DFT results

- Al₃Au₂Ti₃ (No. 47): r2SCAN density of states at the Fermi energy including spin-orbit interaction 0.39 per eV per atom
- In₃PtY₁₀ (No. 194): r2SCAN density of states at the Fermi energy including spin-orbit interaction 0.65 per eV per atom
- ScHfGe2 (Amm2): r2SCAN density of states at the Fermi energy including spin-orbit interaction 0.34 per eV per atom
- Cr2CoIr9 (P4/mmm): r2SCAN density of states at the Fermi energy including spin-orbit interaction 0.87 per eV per atom, cohesive energy per atom with spin-orbit coupling (SOC) 5.91 eV/atom
- In₂Au₆Cu (No. 136): r2SCAN density of states at the Fermi energy including spin-orbit interaction 0.23 per eV per atom
- NiCo₂Ta (No. 166): r2SCAN density of states at the Fermi energy including spin-orbit interaction 0.45 per eV per atom, cohesive energy per atom with spin-orbit coupling (SOC) 5.52 eV/atom
- Rh₃Co₃W₂ (No. 187): r2SCAN density of states at the Fermi energy including spin-orbit interaction 0.57 per eV per atom, cohesive energy per atom with spin-orbit coupling (SOC) 5.66 eV/atom
- BiFePtO6 (P-31c): r2SCAN+U density of states at the Fermi energy including spin-orbit interaction 0.07 per eV per atom